- amorphous InGaAlOx (In:Ga:Al = 51:32:17): r2SCAN+rVV10 (remark: a learned potential made the glass) mean Born effective charge (BEC) on aluminum atoms 2.82 e, mean Born effective charge (BEC) on gallium atoms 2.94 e, mean Born effective charge (BEC) on indium atoms 3.22 e, mean Born effective charge (BEC) on oxygen atoms -2.04 e
- Cu2LuLaO2S2 in P4mm: PBEsol lowest optical phonon frequency at Γ (imaginary shown as negative) 50.51 cm^-1, average high-frequency dielectric constant 7.804, n_avg (long-wavelength limit, mean over directions) 2.794
- Ta5Si3 (110) (I4/mcm)/CuInTe2 (110) (I-42d): r2SCAN+rVV10 (remark: this method failed a lab check: work of separation) ideal work of separation (W_sep) 2.44 J/m2
- SnSTe in P-6m2, lattice fixed to that of TiSTe: rVV10 lowest optical phonon frequency at Γ (imaginary shown as negative) 31.70 cm^-1
- ZnPdCa2P2 in P-6m2: MACE-MPA-0 (machine-learned potential) ΔEf -0.9 eV atom⁻¹
- AgNb3O8 in Ibam: r2SCAN+SOC undoped electrical conductivity over relaxation time at 900 K 0.00012 ×10¹⁸ per Ω m s
- Al2TaTi in Pmmn: r²SCAN mass density 7.23 g/cc, E_compound − E_competing phases 92 meV/atom, E_coh per atom 5.27 eV atom⁻¹, total density of states (TDOS) at EF 0.61 per eV per atom
- GeSi3 in P-4m2, (101) surface, ending in half a plane of Si over GeSi, from the bulk band edges: HSE06 surface ionization potential (IP) 5.4 eV
- MgSr2BaO in P4/mmm: r2SCAN+rVV10 zz component of the Ba electric-field-gradient tensor in its principal axis system -7.14 ×10²¹ V/m², EFG asymmetry (Ba) 0.00, Ba quadrupolar coupling magnitude 40.7 MHz, max. NQR freq. (Ba) 20.4 MHz, zz component of the Sr electric-field-gradient tensor in its principal axis system -10.4 ×10²¹ V/m², EFG asymmetry (Sr) 0.10
- ZnCd2Se3 in Imm2, selenium-on-cadmium antisite: r2SCAN+rVV10 with HSE06 band edges unpaired-electron count n_unp at a net charge of +2 0.00, unpaired-electron count n_unp at a net charge of +1 1, unpaired-electron count n_unp at a net charge of 0 0.00, unpaired-electron count n_unp at a net charge of -2 0.00
- Ru2TlRb3O8 in P-3m1: HSE06 calculated band gap Eg 2.4 eV
- (OF2)(CF4) in Cm: HSE06 calculated minimum direct band gap 6.17 eV
- Ba2OTe in P4/nmm, absolute temperature 300 K: r2SCAN+rVV10 v_median of heat carriers along the axis of largest κ 1.4 km/s, median phonon scattering time for heat-carrying modes in the direction of best heat conduction 9.9 ps
- NbLaB4 in P6/mmm: r²SCAN ΔEf -0.6 eV atom⁻¹
- InAu2Ni2 in Imma: r²SCAN unscreened Drude ħω_p 4.94 eV, unscreened plasma energy (minimum over polarisation directions) 4.44 eV, −Re(ε)/Im(ε) at a wavelength of 633 nm 0.24, solar absorptance at zero transmittance 37 %, light transmittance τv of a 10 nm layer 28 %, width of the hyperbolic region 0.00 eV
- Mo5UO16 in P2: r2SCAN+U 2p-projected electron count per O site in the occupied bands 4.7, occupied O 2p band centre relative to the VBM -3.80 eV
- PbSeS in P21212, 2/2 SL: r²SCAN median optical excitation energy 3.722 eV
- GdRb3As2S8 in C2/c: r2SCAN+rVV10 Weiss temperature 1.5 K
- CoLi4GeO6 in C2: HSE06 calculated minimum direct band gap 2.86 eV
- NbSe2Br2 in P-1: r2SCAN+SOC (remark: The undoped crystal's own electrons and holes change the coefficient by 10 μV/K or more up to 10¹⁸ per cm³ at 900 K, and the second set's often at heavier doping and lower temperature too. Those values hang on the gap, and on giving electrons and holes the same relaxation time. r2SCAN usually makes a gap too narrow. HSE06 gives these bands a gap of 1.84 eV) Seebeck coefficient α (undoped, direction of maximum σ, T = 600 K) -934 μV K⁻¹, Seebeck coefficient α (undoped, direction of maximum σ, T = 900 K) -698 μV K⁻¹, intrinsic S at T = 600 K along the principal axis with the second-largest σ 625 μV K⁻¹, intrinsic S at T = 900 K along the principal axis with the second-largest σ 403 μV K⁻¹, intrinsic S at T = 600 K along the principal axis with the smallest σ -13 μV K⁻¹, intrinsic S at T = 900 K along the principal axis with the smallest σ 51 μV K⁻¹
- Tb2O2Te (103) (I4/mmm)/Si (110) (Fd-3m) interface, lattice match 2: r2SCAN+rVV10 with HSE06 band edges (remark: 4f levels left out) VBM of Tb2O2Te relative to Si -0.645 eV, CBM of Tb2O2Te relative to Si 0.00409 eV
- SrBi6O20P4 in P-1, absolute temperature 300 K: r²SCAN frequency ω at which the normalized cumulative κL reaches 50% 35 cm^-1, frequency ω at which the normalized cumulative κL reaches 90% 223 cm^-1
- NbScBa2O6 in C2/m, lattice fixed to that of Sr2ScNbO6: PBEsol lowest optical phonon frequency at Γ (imaginary shown as negative) 53.68 cm^-1, average high-frequency dielectric constant 5.267, n_avg (long-wavelength limit, mean over directions) 2.295
- BiBaO2I in Cmcm: r²SCAN specific heat capacity at constant volume cV (T = 298 K) 0.222 J g⁻¹ K⁻¹
- Sr6TeSe2S3 in C2/m: r2SCAN+rVV10 and r2SCAN Fröhlich electron-phonon coupling parameter for holes 2.18, hole polaron binding energy 66 meV, m_pol (holes) 1.0 m₀, average longitudinal optical (LO) phonon energy 29 meV
- Zn4S3Te in R3m, -4.5% uniaxial strain along [0001]: HSE06 lowest optical phonon frequency at Γ (imaginary shown as negative) 40.62 cm^-1
- MoCs10As14O3SI2(1-10) slab in P1: r2SCAN+rVV10 surface formation energy 0.2 J/m2
- VZrKF7 in Pnna: r2SCAN+U single-crystal elastic constant C11 136 GPa, single-crystal elastic constant C12 1.6 GPa, single-crystal elastic constant C13 47.4 GPa, single-crystal elastic constant C22 98.1 GPa, single-crystal elastic constant C23 -5.3 GPa, single-crystal elastic constant C33 73.5 GPa
- C12H20CoN2O12 in C2/m, at 2 GPa: vdW-DF-C09 total magnetic moment per atom 0.1 μB/atom
- Cs2Ba3P4O14 in P212121: HSEsol calculated band gap Eg 6.6 eV
- molybdenum trichloride (MoCl3) in P-31c, absolute temperature 300 K: r2SCAN+U+rVV10 v_median of heat carriers along the axis of largest κ 1.7 km/s, median phonon scattering time for heat-carrying modes in the direction of best heat conduction 9.0 ps
- MgCa2BaSi2O8 in P-3: r2SCAN+SOC valence-band spin-splitting energy 0.00 meV, VB spin-splitting coefficient α 0.00 eV Å, spin splitting ΔCB 0.00 meV, coefficient α of the linear-in-k spin splitting in the conduction band 0.00 eV Å